First-principles data

Task: estimate the r2SCAN+U+rVV10 result for Rb3Mn2PdCl9 (P-3m1, no. 164).
Answer: field gradient Vzz (Mn) 0.014 ×10²¹ V/m², field gradient's asymmetry (Mn) 0.00, quadrupole coupling size (Mn) 0.108 MHz and highest NQR line (Mn) 0.032 MHz

Task: estimate the r2SCAN result for Rb2KHgF6 (P-1).
Answer: field gradient Vzz (Rb) -2.15 ×10²¹ V/m², field gradient's asymmetry (Rb) 0.10, quadrupole coupling size (Rb) 6.92 MHz, highest NQR line (Rb) 3.47 MHz, field gradient Vzz (K) -1.62 ×10²¹ V/m² and field gradient's asymmetry (K) 0.60

Task: estimate the r2SCAN result for Y6HfS8 (Fm-3m, no. 225).
Answer: field gradient Vzz (Y) -0.49 ×10²¹ V/m², field gradient's asymmetry (Y) 0.34 and field gradient Vzz (Hf) 0.00 ×10²¹ V/m²

Q: What does r2SCAN give for La2Rh3IrAs4 (P-4m2, no. 115)?
A: The field gradient Vzz (La) is 1.04 ×10²¹ V/m², the quadrupole coupling size (La) is 5.16 MHz and the highest NQR line (La) is 1.10 MHz.

Task: estimate the r2SCAN result for BaCaGa2Si2 (P63/mmc, no. 194).
Answer: field gradient Vzz (Ba) -3.14 ×10²¹ V/m², field gradient's asymmetry (Ba) 0.00, quadrupole coupling size (Ba) 17.9 MHz, highest NQR line (Ba) 8.96 MHz, field gradient Vzz (Ca) 1.07 ×10²¹ V/m² and field gradient's asymmetry (Ca) 0.00

Q: What does r2SCAN give for MnRh4Al3 (Pmmm, no. 47)?
A: The field gradient Vzz (Mn) is 0.81 ×10²¹ V/m², the field gradient's asymmetry (Mn) is 0.82, the quadrupole coupling size (Mn) is 6.46 MHz and the highest NQR line (Mn) is 1.76 MHz.

Task: estimate the r2SCAN+rVV10 result for C10H10Na2O8S2 (P21/c, no. 14).
Answer: field gradient Vzz (Na) 1.26 ×10²¹ V/m², field gradient's asymmetry (Na) 0.37, quadrupole coupling size (Na) 3.17 MHz, highest NQR line (Na) 1.62 MHz, field gradient Vzz (S) -1.09 ×10²¹ V/m² and field gradient's asymmetry (S) 0.77

Task: estimate the r2SCAN+rVV10 result for C18H26CuN4O8S2 (P-1).
Answer: field gradient Vzz (Cu) -13.6 ×10²¹ V/m², field gradient's asymmetry (Cu) 0.09, quadrupole coupling size (Cu) 72.3 MHz, highest NQR line (Cu) 36.2 MHz, field gradient Vzz (S) 1.33 ×10²¹ V/m² and field gradient's asymmetry (S) 0.68

Task: estimate the r2SCAN result for BaAg(SO4)2 (C2/m, no. 12).
Answer: field gradient Vzz (S) -2.78 ×10²¹ V/m², field gradient's asymmetry (S) 0.27, quadrupole coupling size (S) 4.67 MHz and highest NQR line (S) 2.36 MHz

Q: What does r2SCAN+U give for FeSnWO6 (C2/c, no. 15)?
A: The field gradient Vzz (Fe) is 14.4 ×10²¹ V/m², the field gradient's asymmetry (Fe) is 0.25, the field gradient Vzz (Sn) is 1.30 ×10²¹ V/m², the field gradient's asymmetry (Sn) is 0.50, the field gradient Vzz (W) is 11.8 ×10²¹ V/m² and the field gradient's asymmetry (W) is 0.56.

Task: estimate the r2SCAN result for Ni5Pt2Zn2 (P-1, no. 2).
Answer: field gradient Vzz (Zn) -2.96 ×10²¹ V/m², field gradient's asymmetry (Zn) 0.53, quadrupole coupling size (Zn) 8.73 MHz and highest NQR line (Zn) 2.50 MHz

Q: What does r2SCAN give for CaAu8Ga2 (C2/m, no. 12)?
A: The field gradient Vzz (Ca) is -2.72 ×10²¹ V/m², the field gradient's asymmetry (Ca) is 0.98, the quadrupole coupling size (Ca) is 2.69 MHz, the highest NQR line (Ca) is 0.516 MHz, the field gradient Vzz (Ga) is -4.95 ×10²¹ V/m² and the field gradient's asymmetry (Ga) is 0.48.

Q: What does r2SCAN give for cubic nickel diarsenide?
A: The field gradient Vzz (Ni) is -2.67 ×10²¹ V/m², the field gradient's asymmetry (Ni) is 0.00, the quadrupole coupling size (Ni) is 10.4 MHz, the highest NQR line (Ni) is 5.22 MHz, the field gradient Vzz (As) is 6.45 ×10²¹ V/m² and the field gradient's asymmetry (As) is 0.00.

Task: estimate the r2SCAN result for YZr2Al6 (P6/mmm, no. 191).
Answer: field gradient Vzz (Al) 1.93 ×10²¹ V/m², field gradient's asymmetry (Al) 0.36, quadrupole coupling size (Al) 6.85 MHz and highest NQR line (Al) 2.01 MHz

Q: What does r2SCAN+rVV10 give for C16H18Cu3N2O18P4 (P-1, no. 2)?
A: The field gradient Vzz (N) is 1.75 ×10²¹ V/m², the field gradient's asymmetry (N) is 0.17, the quadrupole coupling size (N) is 0.865 MHz and the highest NQR line (N) is 0.685 MHz.

Task: estimate the r2SCAN result for YNi4Rh2 (I4/mmm).
Answer: field gradient Vzz (Y) 0.84 ×10²¹ V/m², field gradient's asymmetry (Y) 0.00, field gradient Vzz (Ni) -1.47 ×10²¹ V/m², field gradient's asymmetry (Ni) 0.38, quadrupole coupling size (Ni) 5.75 MHz and highest NQR line (Ni) 2.94 MHz

Task: estimate the r2SCAN result for Ta4GeC2N (P-6m2, no. 187).
Answer: field gradient Vzz (N) -0.27 ×10²¹ V/m², field gradient's asymmetry (N) 0.00, quadrupole coupling size (N) 0.134 MHz and highest NQR line (N) 0.101 MHz

Task: estimate the r2SCAN result for CdRuTeO6 (P-31c, no. 163).
Answer: field gradient Vzz (Te) 7.18 ×10²¹ V/m², field gradient's asymmetry (Te) 0.89, field gradient Vzz (O) -11.8 ×10²¹ V/m², field gradient's asymmetry (O) 0.64, quadrupole coupling size (O) 7.31 MHz and highest NQR line (O) 2.05 MHz

Q: What does r2SCAN give for CsTa3O6(SeO3)2 (P-3m1, no. 164)?
A: The field gradient Vzz (Cs) is 3.29 ×10²¹ V/m², the field gradient's asymmetry (Cs) is 0.00, the quadrupole coupling size (Cs) is 0.273 MHz, the highest NQR line (Cs) is 0.058 MHz, the field gradient Vzz (Se) is -33.9 ×10²¹ V/m² and the field gradient's asymmetry (Se) is 0.00.

Q: What does r2SCAN give for Zr5GaSn3 (P63/mcm, no. 193)?
A: The field gradient Vzz (Ga) is 4.20 ×10²¹ V/m², the field gradient's asymmetry (Ga) is 0.00, the quadrupole coupling size (Ga) is 17.4 MHz, the highest NQR line (Ga) is 8.69 MHz, the field gradient Vzz (Sn) is -8.99 ×10²¹ V/m² and the field gradient's asymmetry (Sn) is 0.77.

Q: What does r2SCAN give for Ba2Mg6Zn3 (P-62m, no. 189)?
A: The field gradient Vzz (Ba) is -0.85 ×10²¹ V/m², the field gradient's asymmetry (Ba) is 0.00, the quadrupole coupling size (Ba) is 4.84 MHz, the highest NQR line (Ba) is 2.42 MHz, the field gradient Vzz (Zn) is 1.10 ×10²¹ V/m² and the field gradient's asymmetry (Zn) is 0.03.

Q: What does r2SCAN give for Sc2Pt2Au (P4/mbm, no. 127)?
A: The field gradient Vzz (Sc) is 3.37 ×10²¹ V/m², the field gradient's asymmetry (Sc) is 0.08, the quadrupole coupling size (Sc) is 17.9 MHz and the highest NQR line (Sc) is 3.84 MHz.

Task: estimate the r2SCAN+U result for YMn3Al4O12 (Im-3).
Answer: field gradient Vzz (Y) 0.00 ×10²¹ V/m², field gradient Vzz (Mn) 8.72 ×10²¹ V/m², field gradient's asymmetry (Mn) 0.36, quadrupole coupling size (Mn) 69.5 MHz, highest NQR line (Mn) 20.4 MHz and field gradient Vzz (Al) -0.112 ×10²¹ V/m²

Q: What does r2SCAN+rVV10 give for Cs2PbBr3F (Immm, no. 71)?
A: The field gradient Vzz (F) is 5.51 ×10²¹ V/m² and the field gradient's asymmetry (F) is 0.09.

Q: What does r2SCAN+rVV10 give for C11H8AgN3O3S (P-1)?
A: The field gradient Vzz (Ag) is 20.1 ×10²¹ V/m², the field gradient's asymmetry (Ag) is 0.17, the field gradient Vzz (S) is 1.91 ×10²¹ V/m², the field gradient's asymmetry (S) is 0.46, the quadrupole coupling size (S) is 3.20 MHz and the highest NQR line (S) is 1.66 MHz.

Q: What does r2SCAN give for Mg3MnPd4 (P4/mmm, no. 123)?
A: The field gradient Vzz (Mn) is -1.66 ×10²¹ V/m², the field gradient's asymmetry (Mn) is 0.15, the quadrupole coupling size (Mn) is 13.2 MHz, the highest NQR line (Mn) is 3.95 MHz, the field gradient Vzz (Pd) is 3.57 ×10²¹ V/m² and the field gradient's asymmetry (Pd) is 0.59.

Q: What does r2SCAN+rVV10 give for thallium(III) iodate (Tl(IO3)3) (R-3, no. 148)?
A: The field gradient Vzz (Tl) is 2.81 ×10²¹ V/m², the field gradient's asymmetry (Tl) is 0.00, the field gradient Vzz (I) is -56.9 ×10²¹ V/m², the field gradient's asymmetry (I) is 0.18, the quadrupole coupling size (I) is 946 MHz and the highest NQR line (I) is 282 MHz.

Task: estimate the r2SCAN+rVV10 result for Na2Sc2ThTe6 (C2/m, no. 12).
Answer: field gradient Vzz (Na) -0.099 ×10²¹ V/m², field gradient's asymmetry (Na) 0.59, quadrupole coupling size (Na) 0.248 MHz, highest NQR line (Na) 0.131 MHz, field gradient Vzz (Sc) -0.39 ×10²¹ V/m² and field gradient's asymmetry (Sc) 0.66

Task: estimate the r2SCAN result for Sr2MnO3S (P4/nmm, no. 129).
Answer: field gradient Vzz (Mn) -2.62 ×10²¹ V/m², field gradient's asymmetry (Mn) 0.25, quadrupole coupling size (Mn) 20.9 MHz, highest NQR line (Mn) 6.19 MHz, field gradient Vzz (S) 9.00 ×10²¹ V/m² and field gradient's asymmetry (S) 0.04

Q: What does r2SCAN give for Hf2VCo3 (R-3m, no. 166)?
A: The field gradient Vzz (Hf) is 10.4 ×10²¹ V/m², the field gradient's asymmetry (Hf) is 0.00, the quadrupole coupling size (Hf) is 846 MHz, the highest NQR line (Hf) is 181 MHz, the field gradient Vzz (V) is 0.11 ×10²¹ V/m² and the field gradient's asymmetry (V) is 0.00.

Task: estimate the r2SCAN result for NbNi6Cu5 (P2/m, no. 10).
Answer: field gradient Vzz (Nb) 1.17 ×10²¹ V/m², field gradient's asymmetry (Nb) 0.92, quadrupole coupling size (Nb) 9.06 MHz and highest NQR line (Nb) 1.40 MHz

Q: What does r2SCAN give for RbTl(CO3)2 (C2/c, no. 15)?
A: The field gradient Vzz (Rb) is 5.12 ×10²¹ V/m², the field gradient's asymmetry (Rb) is 0.05, the quadrupole coupling size (Rb) is 16.5 MHz, the highest NQR line (Rb) is 8.27 MHz, the field gradient Vzz (Tl) is -8.27 ×10²¹ V/m² and the field gradient's asymmetry (Tl) is 0.69.